Simulation summary

r²SCAN run on Ge₂Mn₂Rh₃Ru (space group P4/nmm) finished: net moment = 9.10 μB per formula unit
r²SCAN+rVV10 run on Cl₅CsHg₄ (space group Cm) finished: net moment = 0.00 μB per formula unit